Computed values

Crystal  Symmetry  Theory  Result
AlBa2Ga4Ge3  P-4m2  r2SCAN meta-GGA  convex hull distance ΔE_hull 102 meV per atom; cohesive energy per atom 3.46 eV/atom; electronic DOS g(EF) 0.32 per eV per atom; unrenormalised electronic heat capacity coefficient 7.5 mJ/(mol K²); ρ_calc 5.77 g/cm^3
Hf6MoPd  I4/mmm  r2SCAN meta-GGA  convex hull distance ΔE_hull 80 meV per atom; cohesive energy per atom 6.13 eV/atom; electronic DOS g(EF) 1.12 per eV per atom; unrenormalised electronic heat capacity coefficient 21.20 mJ/(mol K²); ρ_calc 13.15 g/cm^3; SOC-corrected formation energy -0.149 eV/atom